Q: What does LDA give for CaMgInZn3 in I4/mmm (remark: doubtful: it includes the strain energy of another functional's geometry)?
A: The mixing energy relative to CaMg₂Zn₃ and CaIn₂Zn₃ in the P4/mmm structure is -13.35 meV per atom.